Simulation summary

Crystal & Space group & Theory & Remark & Total spin moment [μB per formula unit] \\
\hline
Fe2Se3 & Cmcm & r²SCAN & - & 0.00 \\
Fe4Co3 & R-3m & r²SCAN & - & 16.60 \\
Lu2FeGa8 & P4/mmm & r²SCAN & - & 0.00 \\
Pt3AgB & P-62m, No. 189 & LDA & - & 0.00 \\
Ba3Bi2Se6 & C2/m, No. 12 & r2SCAN+rVV10 & - & 0.00 \\
Mn3Pt & Pm-3m, No. 221 & optB86b-vdW & - & 1.91 \\
Rb2Pa(PO4)2 & P-3 & r²SCAN & - & 1.00 \\
Mo4Fe & I4/m, No. 87 & r²SCAN & another spin order may be lower & 2.60 \\
Cs2KPb3Po(CO3)2F3 & P3m1, No. 156 & r²SCAN & - & 0.00 \\
YCoCuSi2 & I-4m2 & r²SCAN & - & 1.46 \\
Ta2W2Pt & P4/nmm, No. 129 & revTPSS & - & 0.00 \\
LaZn13 & Fm-3c & r2SCAN+rVV10 & - & 0.00 \\
EuPtAgGe2 & I-4m2, No. 119 & GGA-PBEsol & not the ground state & 6.81 \\
Be4MoO3N2 & P3m1 & r²SCAN & - & 0.00 \\
chalcopyrite CuAlS2 & - & r2SCAN+rVV10 & - & 0.00 \\
BaSrCd4 & Imm2, No. 44 & r²SCAN & - & 0.00 \\
Cr3NaN & P-4m2, No. 115 & LDA & - & 0.00 \\
YZrTe & P4/nmm, No. 129 & GGA-PBE & - & 0.00 \\
AcAlSi & P-6m2, No. 187 & GGA-PBE & - & 0.00 \\
Fe4CoPtNi2 & P4/mmm, No. 123 & GGA-PBE & another spin order may be lower & 14.70 \\
Ti5NbFe6 & Immm & GGA-PBEsol & - & 0.35 \\
CaSnSiO5 & C2/c & GGA-PBE & - & 0.00 \\
osarsite (OsAsS) & P21/c, No. 14 & r2SCAN+rVV10 & - & 0.00 \\
CsCu2TcCl8 & C2/m, No. 12 & r2SCAN+rVV10 & - & 4.00 \\